Simulation summary

According to GGA-PBE, ScAlN₂ in C2/m, No. 12 has a unit cell volume of 161.7 Å³ and a number of formula units Z of 4.
According to SevenNet-l3i5 (machine-learned potential), VIrRhCo in P2/m, No. 10 has a cell volume V of 52.43 Å³ and a number of atoms in the cell of 4.
According to GFN1-xTB (tight binding), Pb₆SSe₄Te in P3m1, No. 156 has a unit cell volume of 316.3 Å³ and a number of formula units Z of 1.
At the r2SCAN+rVV10 level, C6H3O2NCl2 in P-1 shows a cell volume of 345.5 Å³, a number of atoms in the cell of 28 and a volume per atom of 12.34 Å³.
According to r2SCAN+U+rVV10, Mg3CrBr8 in C2/m has a unit cell volume (24 atoms) of 635.3 Å³ and a volume per atom of 26.47 Å³.
At the r2SCAN+U level, CaMg₁₄FeO₁₆ in P4/mmm, No. 123 shows a cell volume V of 309.8 Å³, a number of formula units Z of 1 and a volume per atom of 9.680 Å³.
At the GGA-PBEsol level, BaCa₆ in R3̄, No. 148 shows a unit cell volume (hexagonal axes, Z = 3) of 889.8 Å³ and a volume per atom of 42.37 Å³.
According to HSE, Hg₂Zn₅S₅Se₂ in R3m, No. 160 has a unit cell volume (hexagonal axes) of 944.9 Å³ and a number of formula units Z of 3.